Calculated properties

| compound | symmetry | system | method | cleavage energy Ecl [J m⁻²] |
|---|---|---|---|---|
| orthorhombic S1 Se3 Sn1 Zr1 | Pmn2_1 | 2D slab, 1 layer | r²SCAN+D3(BJ) | 0.30 |
| trigonal Ga1 Hg1 I1 Te1 | P3m1 | 2D slab, 1 layer | r²SCAN+rVV10 | 0.24 |
| orthorhombic Ga1 In3 S1 Se3 | Pmc2_1 | 2D slab, 2 layers | HSE06+D3 | 0.19 |